monoclinic HgBa2TeO6 (space group C2/m) by DFT-r2SCAN => Te–O nearest-neighbor distance 1.92 Å, Hg–O nearest-neighbor distance 2.15 Å, Ba–O nearest-neighbor distance 2.69 Å